Computed values

Mg2Si (Fm-3m) by r²SCANh -> total magnetic moment per atom 0.0 Bohr magnetons per atom
orthorhombic Y5ZnBi2 (Pnma, No. 62) by r²SCAN+rVV10 -> total magnetic moment per atom 0.1 Bohr magnetons per atom
orthorhombic HfTi5In7 (Imm2, No. 44) by r2SCAN -> total magnetic moment per atom 0.3 Bohr magnetons per atom
trigonal VNbS2Se2 (P-3m1, No. 164) by LDA -> total magnetic moment per atom 0.0 Bohr magnetons per atom